DFT results

Q: What does r2SCAN give for ScNiB2 [Pnma]?
A: The conventional cell volume (16 atoms) is 164.8 Å³.

Task: estimate the r2SCAN+rVV10 result for CsHgZn3As3 [Pmm2].
Answer: volume of the conventional unit cell (8 atoms) 192.2 Å³ and volume per atom 24.03 Å³

Q: What does r2SCAN+rVV10 give for Au [Fm-3m]?
A: The unit-cell volume (4 atoms) is 69.42 Å³.

Q: What does r2SCAN give for BiAgO2 [P63/mmc]?
A: The cell volume is 147.0 Å³ and the number of formula units Z is 2.

Q: What does GFN1-xTB (tight binding) give for InN [F-43m]?
A: The conventional cell volume (Z = 4) is 139.3 Å³.

Q: What does PBEsol give for Na2LiSc3N3Cl3 [Cm]?
A: The cell volume (Z = 2) is 368.2 Å³.

Task: estimate the PET-OMat-S (machine-learned potential) result for Pt2Sn3 [R-3c].
Answer: conventional cell volume (hexagonal axes, 30 atoms) 713.0 Å³ and volume per atom 23.77 Å³

Task: estimate the PBEsol result for InAl2PAs2 [P3m1].
Answer: unit cell volume 142.2 Å³, number of formula units Z 1 and volume per atom 23.69 Å³

Q: What does r2SCAN give for HfAuAl [P-62m]?
A: The cell volume is 162.5 Å³ and the number of formula units Z is 3.

Task: estimate the PET-OMat-S (machine-learned potential) result for In2AlBAs4 [Amm2].
Answer: unit cell volume (16 atoms) 378.6 Å³ and volume per atom 23.66 Å³

Q: What does PET-OMAD-S (machine-learned potential) give for In5AlAs6 [R3]?
A: The unit-cell volume (hexagonal axes) is 981.6 Å³ and the number of atoms in the cell is 36.

Task: estimate the PBEsol result for Au3Li [Fmmm] (remark: doubtful: it relaxed to a cell whose proportions differ from the given one's by over 8%).
Answer: unit cell volume 255.5 Å³ and number of formula units Z 4

Q: What does r2SCAN+U give for HgNi2O3 [R-3m]?
A: The conventional cell volume (hexagonal axes) is 206.8 Å³ and the number of atoms in the cell is 18.

Q: What does r2SCAN+rVV10 give for LaB2C2 [P4/mbm]?
A: The unit cell volume (Z = 2) is 115.5 Å³.

Task: estimate the BEEF-vdW result for MgPt3Se8 [R-3m].
Answer: cell volume (hexagonal axes) 844.9 Å³, number of atoms in the cell 36 and volume per atom 23.47 Å³

Q: What does PET-OMAD-S (machine-learned potential) give for RuIrPd [P3m1]?
A: The cell volume (6 atoms) is 83.73 Å³ and the volume per atom is 13.96 Å³.